Task: estimate the r2SCAN result for SrAu2O4 [No. 88] (at 600 K).
Answer: lattice thermal conductivity (a) 6.4 W/(m K), lattice thermal conductivity (b) 6.4 W/(m K) and lattice thermal conductivity (c) 7.9 W/(m K)

Q: What does r2SCAN give for Ca3Si9B36C [No. 160] (at 600 K)?
A: The lattice thermal conductivity is 15 W/(m K), the isotopically pure lattice thermal conductivity is 15 W/(m K), the lattice thermal conductivity in 100 nm grains is 6.9 W/(m K), the lattice thermal diffusivity is 4.3 mm²/s, the isochoric heat capacity is 3.40 MJ/(m³ K) and the heat capacity weighted anharmonic linewidth percent of frequency is 0.82.

Q: What does r2SCAN give for Hg2SnSiP4 [No. 82] (at 600 K)?
A: The lattice thermal conductivity is 0.87 W/(m K), the isotopically pure lattice thermal conductivity is 0.87 W/(m K), the lattice thermal conductivity in 100 nm grains is 0.62 W/(m K), the lattice thermal diffusivity is 0.50 mm²/s, the isochoric heat capacity is 1.73 MJ/(m³ K) and the heat capacity weighted anharmonic linewidth percent of frequency is 3.5.

Q: What does r2SCAN give for Cu6TaVS8 [P-4m2] (at 600 K)?
A: The lattice thermal conductivity (a) is 2.4 W/(m K), the lattice thermal conductivity (b) is 2.4 W/(m K) and the lattice thermal conductivity (c) is 2.5 W/(m K).

Task: estimate the r2SCAN result for InGeNbO6 [P42nm] (at 300 K).
Answer: lattice thermal conductivity (a) 11 W/(m K), lattice thermal conductivity (b) 11 W/(m K) and lattice thermal conductivity (c) 11 W/(m K)

Task: estimate the r2SCAN result for Pr2SnS5 [No. 55] (at 300 K).
Answer: lattice thermal conductivity (a) 1.4 W/(m K), lattice thermal conductivity (b) 1.9 W/(m K) and lattice thermal conductivity (c) 3.2 W/(m K)

Q: What does r2SCAN+U give for Mn2VO6 [P42/mnm] (at 600 K)?
A: The lattice thermal conductivity (a) is 9.7 W/(m K), the lattice thermal conductivity (b) is 9.7 W/(m K) and the lattice thermal conductivity (c) is 17 W/(m K).

Task: estimate the r2SCAN result for Ba3In2(PO4)4 [No. 14] (at 600 K).
Answer: lattice thermal conductivity (a) 0.85 W/(m K), lattice thermal conductivity (b) 0.95 W/(m K) and lattice thermal conductivity (c) 1.1 W/(m K)